- AgF8Sr2 in Immm: r²SCAN total spin moment 0.00 μB/formula unit
- FRb3S2 in R-3c: r2SCAN+rVV10 net magnetic moment per formula unit 0.00 μB
- Br4KTl in Pnna: HSE06 total spin moment 0.00 μB per formula unit
- Hf7TiO16 in P1: r²SCAN total magnetic moment per formula unit 0.00 μB
- Ni3S2Se2V in Cmm2: r²SCAN net moment 2.93 μB per formula unit
- La2NP in R-3m: HSE06 total spin moment 0.00 μB per formula unit
- AlCo3Fe4 in R-3m: PBE net magnetic moment 13.90 μB per formula unit
- Fe2LaO6Sc in R32: PBEsol (remark: another spin order may be lower) net moment 5.80 μB/formula unit
- BaZn5 in Cmcm: r²SCAN net magnetic moment 0.00 μB per formula unit
- MnNa2S4Sn in I-4: PBEsol total spin moment 0.00 μB/formula unit
- K14Fe2O9 in P1: r²SCAN net magnetic moment 0.00 μB/formula unit
- Th3P4-type La3Se4: PBE0 total magnetic moment 0.00 μB per formula unit
- In3O4P in R3: r2SCAN+U net magnetic moment 0.00 μB per formula unit
- Co4Cr3Zn in R-3m: LDA (remark: another spin order may be lower) total magnetic moment per formula unit 7.98 μB
- AlGaZn2 in R-3m: r2SCAN+rVV10 magnetic moment per formula unit 0.00 μB
- CeCu3Ni2 in P6/mmm: PBEsol net magnetic moment 0.00 μB per formula unit
- Cu2NbS4Tl in Ama2: r2SCAN+rVV10 magnetic moment per formula unit 0.00 μB
- Ni2TiW in P4/mmm: r2SCAN+rVV10 (remark: another spin order may be lower) total spin moment 0.63 μB/formula unit
- Bi3Ca3La in R3c: PBE magnetic moment per formula unit 0.00 μB
- AsCo2LaSb in P4/nmm: r²SCAN net moment 1.37 μB per formula unit
- As2Mn2Sr in P-3m1: RPBE (remark: in its own antiferromagnetic order) magnetic moment per formula unit 0.00 μB
- beta-sodium aluminum dioxide: r2SCAN+rVV10 net moment 0.00 μB/formula unit
- Cr3GaSe8V in R3m: r²SCAN net moment per formula unit 10.00 μB
- rock-salt indium mononitride: HSE06 net moment 0.00 μB per formula unit